DFT results

HSE06 + spin-orbit coupling predicts that positive charge carriers (holes) in K3PdH5 in P4/mbm has a highest power factor over relaxation time (300 K) of 4.7 ×10¹⁰ W/(m K² s), a highest power factor over relaxation time (600 K) of 11 ×10¹⁰ W/(m K² s) and a highest power factor over relaxation time (900 K) of 13 ×10¹⁰ W/(m K² s).
r²SCAN+rVV10 predicts that Ac2O2Se in P6_3/mmc has a calculated band gap of 2.5 eV.